a rutile-type IrO2 (110)/spinel ZnRh2O4 (100) junction was studied in r²SCAN+rVV10, where its shortest interfacial contact distance equals 1.96 Å and its interface dipole barrier equals 0.819 eV.
a hexagonal Nb2GaC (0001)/orthorhombic perovskite YScO3 (110) junction was studied in r²SCAN+rVV10, where its shortest interfacial contact distance equals 2.14 Å and its interface dipole barrier equals 1.64 eV.
Within r²SCAN+rVV10, Fm-3m Pt(111) on Pn-3m Cu2O(110) is found to have a shortest interfacial contact distance of 2.21 Å.
an α-W (110)/thortveitite-type Lu2Si2O7 (110) junction was studied in r²SCAN+rVV10, where its shortest interfacial contact distance equals 2.15 Å and its interface dipole barrier equals 1.56 eV.
Within r²SCAN+rVV10, an orthorhombic perovskite KNbO3 (100)/cubic C (100) junction is found to have a shortest interfacial contact distance of 1.23 Å.
a hexagonal La (0001)/cubic PbSe (111) junction was studied in r²SCAN+rVV10, where its shortest interfacial contact distance equals 2.85 Å.
a full-Heusler Co2FeAl (100)/PbFCl-type NdSF (001) junction was studied in r²SCAN+rVV10, where its shortest interfacial contact distance equals 2.29 Å and its interface dipole barrier equals -0.61 eV.
an orthorhombic Cu3Sn (001)/monoclinic AlGa3N4 (010) [wurtzite (11-20)] junction was studied in r²SCAN+rVV10, where its shortest interfacial contact distance equals 2.06 Å and its interface dipole barrier equals 0.18 eV.
P63/mmc Ti2AlN(0001) on P-3m1 Pd3P2S8(0001) was studied in r²SCAN+rVV10, where its shortest interfacial contact distance equals 2.28 Å and its interface dipole barrier equals -0.62 eV.
a fcc Cu (111)/hexagonal WSe2 (0001) junction was studied in r²SCAN+rVV10, where its shortest interfacial contact distance equals 2.58 Å and its interface dipole barrier equals 0.761 eV.
Within r²SCAN+rVV10, a cubic LuPd (111)/monoclinic CaTiSiO5 (100) junction is found to have a shortest interfacial contact distance of 2.10 Å and an interface dipole barrier of -0.97 eV.
Within r²SCAN+rVV10, a B2 HoHg (111)/rhombohedral NiTiO3 (0001) junction is found to have a shortest interfacial contact distance of 2.22 Å and an interface dipole barrier of -0.57 eV.
an orthorhombic perovskite BaTiO3 (100)/tetragonal SrWO4 (001) junction was studied in r²SCAN+rVV10, where its shortest interfacial contact distance equals 2.25 Å.
an orthorhombic LaRh (001)/cubic Li2S (111) junction, coincidence cell 2 was studied in r²SCAN+rVV10, where its shortest interfacial contact distance equals 2.46 Å and its interface dipole barrier equals 1.24 eV.
a CaF2-type NiSi2 (110)/monoclinic Al2O3 (100) junction was studied in r²SCAN+rVV10, where its shortest interfacial contact distance equals 3.10 Å and its interface dipole barrier equals 0.16 eV.
a tetragonal BaTiO3 (210)/β-Mg2Si (111) junction was studied in r²SCAN+rVV10, where its shortest interfacial contact distance equals 1.89 Å.